## β-N₄Si₃ in P6₃/m, defect pair of the O interstitial and Si-site Hf
HSE06 hybrid DFT results
binding energy (positive if they attract) (Hf_Si(0) + O_i(0) → Hf_Si–O_i(0)): 1.01 eV

## wurtzite GaN in P63mc, As on N's site next to interstitial F
r2SCAN meta-GGA results
remark: As_N–F_i can rearrange into a lower defect; F_i can rearrange into a lower defect
binding energy (positive if they attract) (As_N(0) + F_i(-1) → As_N–F_i(-1)): -0.02 eV

## w-AlN, defect pair of a vacancy on the N sublattice and Al-site Ge
HSE06 hybrid DFT results
remark: Ge_Al–v_N(-4) may not be converged
binding energy (positive if they attract) (Ge_Al(-1) + v_N(-2) + e⁻ → Ge_Al–v_N(-4)): 3.46 eV

## monoclinic HfO2 in P21/c, S on O's site next to interstitial N
r2SCAN meta-GGA results
remark: S_O–N_i(+6) may not be converged; S_O–N_i can rearrange into a lower defect; N_i can rearrange into a lower defect; a level of S_O–N_i may be missing
binding energy (positive if they attract) (S_O(+4) + N_i(+2) → S_O–N_i(+6)): -0.93 eV